{"compound": "Sc2PdGa", "space_group": "Fm-3m", "method": "r2SCAN", "volume of the conventional unit cell [Å³]": 294.6, "number of formula units Z": 4}
{"compound": "ZnKF3 fluoroperovskite", "method": "PET-MAD-S 1.6 (machine-learned potential)", "volume of the unit cell (5 atoms) [Å³]": 66.08}
{"compound": "monoclinic Nb2AsP", "space_group": "Pc", "method": "HSE06", "cell volume V [Å³]": 131.5, "number of formula units Z": 2}
{"compound": "InGaN2", "space_group": "Pmc21", "method": "r2SCAN+rVV10", "volume of the unit cell (8 atoms) [Å³]": 105.9, "volume per atom [Å³]": 13.24}